{"compound": "RbAlP2S7", "space_group": "C2, #5", "method": "r²SCAN+rVV10", "nearest neighbours (P–S) [Å]": 2.02, "nearest neighbours (Al–S) [Å]": 2.40, "nearest neighbours (Rb–S) [Å]": 3.41}